DFT results

PET-MAD-S 1.6 (machine-learned potential) gives CdHgSe2 in R3m a θD from the mean sound velocity of 156.9 K.